Simulation summary

[r²SCAN] Gd2Ga3Ge (#187): unit cell volume (6 atoms) = 126.1 Å³
[GGA-PBE] Cs2AgF4 (#64): unit cell volume (Z = 4) = 636.2 Å³, volume per atom = 22.72 Å³